Computed values

Crystal, Theory, Remark, Result
fcc Pb(100) on top of cubic SrSe(100), r2SCAN+rVV10, this method failed a lab check: work of separation, work of interfacial separation 0.456 J m⁻²
Ca-ended CaTiO3(010)–Ir(111) interface, r2SCAN+rVV10, this method failed a lab check: a work of adhesion's change between two substrates, work of separation (WoS) 1.11 J m⁻²; work of adhesion (lesser of the work of separation and twice the metal surface energy) 1.11 J m⁻²; contact angle 128 deg
W(110) on PdSi(111) (MnP structure), r2SCAN+rVV10, this method failed its lab check, work of separation (WoS) 4.26 J m⁻²; work of adhesion (lesser of the work of separation and twice the metal surface energy) 4.26 J m⁻²; contact angle 85 deg
P-3m1 Ti2O(01-11) on Pm-3m ScPd3(100), r2SCAN+rVV10, -, work of interfacial separation 3.51 J m⁻²; shortest film–substrate distance 2.44 Å; CPD -1.22 eV
cubic Fe(100) on top of β-ThCl4(001), r2SCAN+rVV10, this method failed a lab check: work of separation, work of interfacial separation 0.542 J m⁻²
trigonal BaMg2P2(0001) on top of tetragonal Cu2HgGeS4(110), r2SCAN+rVV10, -, work of interfacial separation 0.87 J m⁻²; shortest film–substrate distance 2.13 Å; interfacial dipole shift -1.40 eV
F-43m ZrCoBi(110) on Fm-3m MgO(100), r2SCAN+rVV10, -, work of interfacial separation 0.70 J m⁻²; shortest film–substrate distance 2.48 Å; interfacial dipole shift 1.81 eV
"hexagonal NbN(10-11) on top of rutile CoF2(100), lattice match 3", r2SCAN+rVV10, this method failed a lab check: work of separation, work of interfacial separation 2.43 J m⁻²
orthorhombic Zr3AlN(001) on top of tetragonal PbTiO3(100), r2SCAN+rVV10, this method failed a lab check: work of separation, work of interfacial separation 2.80 J m⁻²
fcc Au(100) on top of monoclinic Y2SiO5(10-1), r2SCAN+rVV10, this method failed a lab check: work of separation, work of interfacial separation 0.734 J m⁻²
Pna21 BeSiN2(010) on Pnma Ca2Sn(100), r2SCAN+rVV10, -, work of interfacial separation 1.53 J m⁻²; shortest film–substrate distance 2.33 Å; interfacial dipole shift 1.67 eV
Mo2N(001)–CuAu(101) interface, r2SCAN+rVV10, -, work of separation (WoS) 2.89 J m⁻²; work of adhesion (lesser of the work of separation and twice the metal surface energy) 2.81 J m⁻²; contact angle 0 deg; interfacial distance 2.17 Å
PdCoO2(01−12)–Fe(110) interface, r2SCAN+rVV10, -, work of separation (WoS) 3.31 J m⁻²; work of adhesion (lesser of the work of separation and twice the metal surface energy) 3.31 J m⁻²; contact angle 80 deg; interfacial distance 1.61 Å
Fm-3m Li2O(111) on P63/mmc BN(0001), r2SCAN+rVV10, -, work of interfacial separation 0.309 J m⁻²; shortest film–substrate distance 2.70 Å; interfacial dipole shift 0.172 eV
Pd2Si(11−21)–Pd(111) interface, r2SCAN+rVV10, this method failed its lab check, work of separation (WoS) 3.82 J m⁻²; work of adhesion (lesser of the work of separation and twice the metal surface energy) 3.78 J m⁻²; contact angle 0 deg
rhombohedral Ba3W2O9(11-20) on top of cubic SrS(100), r2SCAN+rVV10, -, work of interfacial separation 0.52 J m⁻²; shortest film–substrate distance 2.55 Å; interfacial dipole shift -1.10 eV
"fcc Ag(100) on top of cubic ScPd3(100), lattice match 2", r2SCAN+rVV10, -, work of interfacial separation 3.17 J m⁻²; shortest film–substrate distance 2.81 Å; CPD -0.449 eV
Pm-3m YbIn(111) on P4/mcc NbTe4(111), r2SCAN+rVV10, -, work of interfacial separation 2.14 J m⁻²; shortest film–substrate distance 2.85 Å; CPD -1.74 eV
cubic LaRh2(111) on top of rhombohedral Sr3P2O8(0001), r2SCAN+rVV10, this method failed a lab check: work of separation, work of interfacial separation 1.45 J m⁻²
WC-ended W2C(110)–RuAl(110) interface, r2SCAN+rVV10, -, work of separation (WoS) 4.45 J m⁻²; work of adhesion (lesser of the work of separation and twice the metal surface energy) 4.45 J m⁻²; contact angle 49.7 deg; interfacial distance 1.46 Å
Ta2C(01−12)–Na(110) interface, r2SCAN+rVV10, -, work of separation (WoS) 1.21 J m⁻²; work of adhesion (lesser of the work of separation and twice the metal surface energy) 0.53 J m⁻²; contact angle 0 deg; interfacial distance 2.24 Å
L12 ScRh3(100) on top of tetragonal HfO2(001), r2SCAN+rVV10, this method failed a lab check: work of separation, work of interfacial separation 2.28 J m⁻²
cubic TbHg(110) on top of cubic ScSe(100), r2SCAN+rVV10, -, work of interfacial separation 1.28 J m⁻²; shortest film–substrate distance 2.88 Å; CPD 0.697 eV
cubic AlP(110) on top of cubic ScN(100), r2SCAN+rVV10, -, work of interfacial separation 0.77 J m⁻²; shortest film–substrate distance 1.97 Å; interfacial dipole shift 1.99 eV